{"compound": "beta-HgS", "space_group": "F-43m", "system": "F on S's site", "method": "r2SCAN+rVV10 with HSE06 band edges", "transition level ε(+/0) measured from the VBM [eV]": 0.39, "transition level ε(+/0) measured down from the CBM [eV]": 0.00}
{"compound": "AcCl3", "space_group": "P6_3/m", "system": "point defect Se_Cl", "method": "r2SCAN+rVV10 with HSE06 band edges", "remark": "further charges may be stable", "transition level ε(3+/2+) measured from the VBM [eV]": 1.07, "transition level ε(3+/2+) measured down from the CBM [eV]": 5.30, "transition level ε(2+/+) measured from the VBM [eV]": 1.49, "transition level ε(2+/+) measured down from the CBM [eV]": 4.88, "transition level ε(+/0) measured from the VBM [eV]": 1.88, "transition level ε(+/0) measured down from the CBM [eV]": 4.49}
{"compound": "ZnRb2H4", "space_group": "Pnma", "system": "point defect Zn_i", "method": "r2SCAN with HSE06 band edges", "transition level ε(2+/+) measured from the VBM [eV]": 2.37, "transition level ε(2+/+) measured down from the CBM [eV]": 2.83, "transition level ε(+/0) measured from the VBM [eV]": 2.38, "transition level ε(+/0) measured down from the CBM [eV]": 2.81, "transition level ε(0/-) measured from the VBM [eV]": 4.67, "transition level ε(0/-) measured down from the CBM [eV]": 0.52}
{"compound": "calcium titanate-type Al2MgO4", "system": "point defect Cr_Mg", "method": "HSE", "transition level ε(2+/+) measured from the VBM [eV]": 0.48, "transition level ε(2+/+) measured down from the CBM [eV]": 6.64, "transition level ε(+/0) measured from the VBM [eV]": 3.39, "transition level ε(+/0) measured down from the CBM [eV]": 3.72, "transition level ε(0/-) measured from the VBM [eV]": 6.51, "transition level ε(0/-) measured down from the CBM [eV]": 0.60}
{"compound": "ZrCu2Te3", "space_group": "C2/m", "system": "point defect V_Cu, 4i site at (0.29, 0, 0.58)", "method": "HSE", "transition level ε(0/-) measured from the VBM [eV]": 0.02, "transition level ε(0/-) measured down from the CBM [eV]": 0.28}
{"compound": "HfSiO4", "space_group": "I41/amd", "system": "B on O's site", "method": "r2SCAN with HSE06 band edges", "remark": "further charges may be stable", "transition level ε(0/-) measured from the VBM [eV]": 4.52, "transition level ε(0/-) measured down from the CBM [eV]": 2.72, "transition level ε(-/2-) measured from the VBM [eV]": 5.49, "transition level ε(-/2-) measured down from the CBM [eV]": 1.76, "transition level ε(2-/3-) measured from the VBM [eV]": 6.08, "transition level ε(2-/3-) measured down from the CBM [eV]": 1.16}
{"compound": "Sc2YN3", "space_group": "P-3m1", "system": "point defect Zr_Sc", "method": "DD-RSH-CAM", "transition level ε(+/0) measured from the VBM [eV]": 0.92, "transition level ε(+/0) measured down from the CBM [eV]": 0.00}
{"compound": "AgGeSbO5", "space_group": "C2/c", "system": "O vacancy, site 4e at 0 0.08 0.25", "method": "DD-RSH-CAM", "transition level ε(0/-) measured from the VBM [eV]": 3.33, "transition level ε(-/2-) measured from the VBM [eV]": 3.59}
{"compound": "Ba4NaSb3O12", "space_group": "Im-3m", "system": "point defect La_Ba", "method": "DD-RSH-CAM", "remark": "further charges may be stable", "transition level ε(+/0) measured from the VBM [eV]": 5.06, "transition level ε(+/0) measured down from the CBM [eV]": 0.00}
{"compound": "Al3BC3", "space_group": "P63cm", "system": "interstitial C", "method": "DD-RSH-CAM", "transition level ε(2+/+) measured from the VBM [eV]": 0.71, "transition level ε(2+/+) measured down from the CBM [eV]": 2.20, "transition level ε(+/2-) measured from the VBM [eV]": 1.39, "transition level ε(+/2-) measured down from the CBM [eV]": 1.53, "transition level ε(2-/3-) measured from the VBM [eV]": 2.78, "transition level ε(2-/3-) measured down from the CBM [eV]": 0.13}
{"compound": "sulvanite-type TaCu3S4", "system": "point defect Cu_Ta", "method": "HSE", "transition level ε(0/-) measured from the VBM [eV]": 0.79, "transition level ε(0/-) measured down from the CBM [eV]": 2.13, "transition level ε(-/2-) measured from the VBM [eV]": 2.05, "transition level ε(-/2-) measured down from the CBM [eV]": 0.87}
{"compound": "Sr2TeF2", "space_group": "I4/mmm", "system": "point defect Te_F", "method": "r2SCAN with HSE06 band edges", "transition level ε(0/-) measured from the VBM [eV]": 1.07, "transition level ε(0/-) measured down from the CBM [eV]": 2.05}
{"compound": "amorphous La2Si2O7", "system": "Ce on La's site, mean over sites", "method": "HSE", "remark": "this method failed its lab check; a learned potential made the glass", "transition level ε(+/0) measured from the VBM [eV]": 2.11, "transition level ε(+/0) measured down from the CBM [eV]": 3.73}
{"compound": "bixbyite In2O3", "space_group": "Ia-3", "system": "C_O–Ge_In complex", "method": "PBE0", "remark": "the host may rearrange around C_O–Ge_In(+7); C_O–Ge_In(+7) may not be converged; the host may rearrange around C_O–Ge_In(+5); C_O–Ge_In(+5) may not be converged", "transition level ε(7+/5+) measured from the VBM [eV]": 1.24}
{"compound": "wurtzite SiC", "system": "point defect C_i", "method": "r2SCAN with HSE06 band edges", "transition level ε(-/2-) measured from the VBM [eV]": 2.98, "transition level ε(-/2-) measured down from the CBM [eV]": 0.18}
{"compound": "Sr5Ga6O14", "space_group": "P21/c", "system": "N on O's site, site 4e at 0.34 0.24 0.64", "method": "HSE", "transition level ε(3+/2+) measured from the VBM [eV]": 0.62, "transition level ε(3+/2+) measured down from the CBM [eV]": 4.14, "transition level ε(0/-) measured from the VBM [eV]": 2.57, "transition level ε(0/-) measured down from the CBM [eV]": 2.19}
{"compound": "CuYBaSe3", "space_group": "Cmcm", "system": "point defect K_Ba", "method": "r2SCAN+rVV10 with HSE06 band edges", "transition level ε(0/-) measured from the VBM [eV]": 0.04, "transition level ε(0/-) measured down from the CBM [eV]": 1.74}
{"compound": "ZnGaInO4", "space_group": "P2/m", "system": "Li_Zn–V_In complex, ordered alloy structure", "method": "HSE", "remark": "Li_Zn–v_In(-4) may not be converged; Li_Zn–v_In can rearrange into a lower defect", "transition level ε(3-/4-) measured from the VBM [eV]": 2.32, "transition level ε(3-/4-) measured down from the CBM [eV]": 0.66}
{"compound": "ordered W0.5Mo0.5S2", "space_group": "Amm2", "system": "point defect V_W", "method": "HSE", "remark": "further charges may be stable", "transition level ε(-/2-) measured from the VBM [eV]": 0.74, "transition level ε(-/2-) measured down from the CBM [eV]": 0.80}
{"compound": "HfS3", "space_group": "Cmcm", "system": "point defect Br_S, 4c site (0, 0.72, 0.25)", "method": "r2SCAN+rVV10 with HSE06 band edges", "transition level ε(+/-) measured from the VBM [eV]": 1.28, "transition level ε(+/-) measured down from the CBM [eV]": 0.51, "transition level ε(-/3-) measured from the VBM [eV]": 1.76, "transition level ε(-/3-) measured down from the CBM [eV]": 0.03}
{"compound": "HgCu2GeSe2S2", "space_group": "C2", "system": "point defect V_Hg", "method": "r2SCAN with HSE06 band edges", "transition level ε(0/-) measured from the VBM [eV]": 0.02, "transition level ε(0/-) measured down from the CBM [eV]": 0.74, "transition level ε(-/2-) measured from the VBM [eV]": 0.09, "transition level ε(-/2-) measured down from the CBM [eV]": 0.67}
{"compound": "ScSe2", "space_group": "C2/m", "system": "point defect H_i", "method": "HSE", "transition level ε(+/0) measured from the VBM [eV]": 0.88, "transition level ε(+/0) measured down from the CBM [eV]": 0.02}
{"compound": "skutterudite Fe4CeP12", "system": "point defect Si_P", "method": "r2SCAN with HSE06 band edges", "transition level ε(0/-) measured from the VBM [eV]": 0.01, "transition level ε(0/-) measured down from the CBM [eV]": 1.15}
{"compound": "Sc2S3", "space_group": "C2/m", "system": "point defect Cl_S, 4i site at (0.26, 0, 0.76)", "method": "HSE", "transition level ε(+/0) measured from the VBM [eV]": 1.90, "transition level ε(+/0) measured down from the CBM [eV]": 0.01}
{"compound": "SrAs2O6", "space_group": "P-31m", "system": "point defect V_O", "method": "r2SCAN with HSE06 band edges", "transition level ε(2+/+) measured from the VBM [eV]": 3.05, "transition level ε(2+/+) measured down from the CBM [eV]": 2.54, "transition level ε(+/0) measured from the VBM [eV]": 3.10, "transition level ε(+/0) measured down from the CBM [eV]": 2.50, "transition level ε(0/-) measured from the VBM [eV]": 4.45, "transition level ε(0/-) measured down from the CBM [eV]": 1.14}
{"compound": "Mg4P6N12S", "space_group": "I-43m", "system": "point defect N_S", "method": "r2SCAN with HSE06 band edges", "transition level ε(0/-) measured from the VBM [eV]": 1.78, "transition level ε(0/-) measured down from the CBM [eV]": 4.57}
{"compound": "β-Ga2O3", "space_group": "C2/m", "system": "N on O's site next to N on O's site", "method": "r²SCAN", "transition level ε(3+/2+) measured from the VBM [eV]": 0.70, "transition level ε(2+/0) measured from the VBM [eV]": 0.99, "transition level ε(0/2-) measured from the VBM [eV]": 2.74}
{"compound": "rhombohedral Bi2Te3", "system": "point defect Mg_Bi", "method": "HSE", "transition level ε(0/-) measured from the VBM [eV]": 0.00, "transition level ε(0/-) measured down from the CBM [eV]": 0.87}
{"compound": "Hf2ON2", "space_group": "I4/mmm", "system": "S on N's site", "method": "HSE", "transition level ε(+/-) measured from the VBM [eV]": 2.67, "transition level ε(+/-) measured down from the CBM [eV]": 0.36}
{"compound": "GaAgSiSe4", "space_group": "I-4", "system": "point defect Sr_Ag", "method": "HSE", "transition level ε(+/-) measured from the VBM [eV]": 2.12, "transition level ε(+/-) measured down from the CBM [eV]": 0.52}
{"compound": "Al3LiCs2F12", "space_group": "R-3m", "system": "point defect F_i", "method": "r2SCAN with HSE06 band edges", "transition level ε(+/0) measured from the VBM [eV]": 1.72, "transition level ε(+/0) measured down from the CBM [eV]": 7.89, "transition level ε(0/-) measured from the VBM [eV]": 2.86, "transition level ε(0/-) measured down from the CBM [eV]": 6.76}
{"compound": "Rb3GePSe7", "space_group": "P-1", "system": "point defect V_Ge", "method": "r2SCAN+rVV10 with HSE06 band edges", "remark": "further charges may be stable", "transition level ε(0/2-) measured from the VBM [eV]": 1.48, "transition level ε(0/2-) measured down from the CBM [eV]": 1.02}